Simulation summary

DFT-HSE06 run on α-magnesium dihydride finished: unit cell volume = 60.54 Å³, number of formula units Z = 2
DFT-PBEsol run on rhombohedral Au-Zn compound Au3Zn2 [R-3m, No. 166] finished: volume of the conventional unit cell (hexagonal axes, Z = 3) = 235.6 Å³